DFT results

Q: What does HSE give for orthorhombic Mo5Sc in Cmmm (remark: without LO-TO splitting)?
A: The top zone-centre optical mode is 297 1/cm.